MgAgGaTe3 (Cm); HSE03; unit cell volume (Z = 2): 384.6 Å³